Formula, Space group, expt., Theory, Result
rhombohedral Ca1 Mg1 Nb2 O6, R3, -, r²SCAN, largest local moment 0.53 Bohr magnetons; magnetization 0.20 T; abs((N_↑ − N_↓)/(N_↑ + N_↓)) at E_F 100 %; energy by which FM order is favored over the best competing order 30.8 meV per magnetic atom
tetragonal Co1 O2 Sr1, P4/nmm, -, r²SCAN, largest local moment 2.33 Bohr magnetons; magnetization 0.00 T; energy by which FM order is favored over the best competing order -134 meV per magnetic atom
Mg2FeOsO6, R3, -, r2SCAN+U, largest local moment 3.87 Bohr magnetons; magnetization 0.23 T
orthorhombic O1 V1, Pmmn, -, HSE, largest local moment 2.16 Bohr magnetons; magnetization 0.00 T; energy by which FM order is favored over the best competing order -358 meV per magnetic atom
monoclinic Ag1 As2 Cs2 O7, Cm, -, r²SCAN, largest local moment 0.43 Bohr magnetons
rhombohedral Ca3 Fe5 O12, R3, -, r2SCAN+U, largest local moment 3.93 Bohr magnetons; magnetization 0.65 T; abs((N_↑ − N_↓)/(N_↑ + N_↓)) at E_F 100 %; energy by which FM order is favored over the best competing order -40 meV per magnetic atom
Ba2CoRuO6, P63mc, -, r2SCAN+U, largest local moment 1.47 Bohr magnetons; magnetization 0.00 T; energy by which FM order is favored over the best competing order -22.1 meV per magnetic atom
tetragonal Co1 F3, I4_1/a, "Co1 F3 (rhombohedral VF3 type, R-3c): ordered moment = 4.4 μB (for Co, neutron diffraction)", r2SCAN+U, largest local moment 3.11 Bohr magnetons; magnetization 0.00 T; energy by which FM order is favored over the best competing order -95.3 meV per magnetic atom